Q: What does r2SCAN with HSE06 band edges give for interstitial H in columbite-type magnesium metavanadate?
A: The (0/+) CTL above the VBM is 2.62 eV and the donor ionization energy (0/+) is 0.95 eV.

Q: What does DD-RSH-CAM give for the Ba vacancy in Sc2Pr2BaO7 in P4_2/mnm, No. 136 (remark: further charges may be stable; 4f levels left out)?
A: The (+/2+) CTL above the VBM is 0.68 eV, the (+/2+) CTL below the CBM is 5.72 eV, the (-/+) CTL above the VBM is 1.08 eV, the (-/+) CTL below the CBM is 5.32 eV, the (2-/-) CTL above the VBM is 1.93 eV and the (2-/-) CTL below the CBM is 4.47 eV.

Task: estimate the HSE06 result for the P vacancy in AgGeSiP3 in Cm, No. 8 (Wyck. 2a, frac. coords. 0.5 0 0.29).
Answer: acceptor ionization energy (-/0) 0.04 eV and (-/0) CTL below the CBM 0.27 eV

Task: estimate the HSE06 result for Bi on Ca's site in CaBi2Ta2O9 in Cmc21 (remark: further charges may be stable).
Answer: (0/+) CTL above the VBM 4.25 eV and donor ionization energy (0/+) 0.00 eV

Task: estimate the r2SCAN with HSE06 band edges result for Si incorporated on the B sublattice in BeNa2B2O5 in C2/c, No. 15.
Answer: (-/+) CTL above the VBM 4.67 eV and (-/+) CTL below the CBM 2.09 eV

Q: What does HSE06 give for Mg on Lu's site in Fr3Lu(PO4)2 in P-3m1 (remark: further charges may be stable)?
A: The acceptor ionization energy (-/0) is 0.87 eV and the (-/0) CTL below the CBM is 5.21 eV.

Q: What does HSE06 give for Pb incorporated on the Tl sublattice in AgTlTe in Pnma, No. 62?
A: The (0/+) CTL above the VBM is 1.08 eV and the donor ionization energy (0/+) is 0.00 eV.

Q: What does r2SCAN with HSE06 band edges give for Li on Zn's site in inverse spinel Zn2SnO4 in Imma (site 4c at 0.25 0.25 0.25) (remark: further charges may be stable)?
A: The acceptor ionization energy (-/0) is 0.76 eV and the (-/0) CTL below the CBM is 2.06 eV.